{"compound": "Al3Pd2Sc", "space_group": "#191", "method": "DFT (r2SCAN)", "absorption of a small sphere in water (400 to 700 nm) [μm²/μm³]": 17, "absorption of a small sphere in water (700 to 1350 nm) [μm²/μm³]": 8.3}
{"compound": "Sn2SiGe2", "space_group": "C2/m", "system": "(010) surface, 5.7 Å film", "method": "DFT (PBEsol)", "density of states within about 0.2 eV of the Fermi level [states/eV per atom]": 0.420}
{"compound": "BaAs", "space_group": "#189", "method": "r2SCAN+rVV10 shifted to the HSE06 gap", "theoretical onset above band gap [eV]": 0.78, "onset of direct absorption at 10 per μm [eV]": 1.90, "direct absorption at 589 nm [per μm]": 17, "efficiency of an ideal solar cell 0.5 μm thick by direct absorption [%]": 15.7}
{"compound": "GdRbS2", "space_group": "#166", "method": "r2SCAN+rVV10", "distance to the next valence band of its spin [eV]": 0.00}
{"compound": "Al2Cu3Zr3", "space_group": "#193", "method": "DFT (r2SCAN)", "plasma frequency [eV]": 2.48, "rms Fermi velocity [×10⁵ m/s]": 2.32, "resistivity times mean free path [×10⁻¹⁶ Ω m²]": 21.0, "lowest plasma frequency [eV]": 2.07, "highest plasma frequency [eV]": 3.13, "resistivity times mean free path along best axis [×10⁻¹⁶ Ω m²]": 14.7}
{"compound": "Y5Al", "space_group": "Cmmm", "method": "DFT (r2SCAN)", "field gradient Vzz (Al) [×10²¹ V/m²]": -0.58, "field gradient's asymmetry (Al)": 0.35, "quadrupole coupling size (Al) [MHz]": 2.04, "highest NQR line (Al) [MHz]": 0.599}
{"compound": "Zn6AuIr5", "space_group": "#71", "method": "DFT (PBEsol)", "density of states within about 0.4 eV of the Fermi level [states/eV per atom]": 0.544}
{"compound": "Cu6Rh2Ni", "space_group": "#2", "method": "DFT (r2SCAN)", "elastic constant (C24) [GPa]": 20.3, "elastic constant (C25) [GPa]": 11.4, "elastic constant (C26) [GPa]": 1.1, "elastic constant (C34) [GPa]": -16.8, "elastic constant (C35) [GPa]": -27.4, "elastic constant (C36) [GPa]": -25.2}
{"compound": "Cu6PdPt", "space_group": "#123", "system": "neutral Pd on the Pt site, 32 atoms per supercell", "method": "r2SCAN+SOC", "density of states within about 0.4 eV of the Fermi level [states/eV per atom]": 0.389}
{"compound": "ZnBaF4", "space_group": "#62", "method": "DFT (r2SCAN)", "hole mass (along a) [m_e]": 3.2, "hole mass (along b) [m_e]": 4.9, "hole mass (along c) [m_e]": 35}
{"compound": "K2AgLaBr6", "space_group": "P21/c", "method": "r2SCAN+rVV10 shifted to the HSE06 gap", "refractive index at 589 nm (at 25° from a)": 1.86, "refractive index at 589 nm (at 57° from c)": 1.87, "refractive index at 589 nm (along b)": 1.87}
{"compound": "Sn4Cr", "space_group": "#229", "system": "cell parameters taken from CrAl4", "method": "hybrid DFT (HSE06)", "theoretical band gap [eV]": 0.00}